Simulation summary

We ran r²SCAN on tetragonal Co5Zn2SiB2 [P4/mbm] and found that its distance between the nearest cobalt and boron atoms is 1.99 Å, its distance between the nearest cobalt and silicon atoms is 2.33 Å and its distance between the nearest zinc and boron atoms is 2.43 Å.
We ran r²SCAN+rVV10 on V2MoTe6 [C2/m] and found that its zz component of the V electric-field-gradient tensor in its principal axis system is -2.42 ×10²¹ V/m², its ηQ(V) is 0.72, its magnitude of the V quadrupole coupling constant is 3.05 MHz, its position of the highest-frequency peak in the vanadium NQR spectrum is 0.617 MHz, its zz component of the Mo electric-field-gradient tensor in its principal axis system is 6.03 ×10²¹ V/m² and its ηQ(Mo) is 0.95.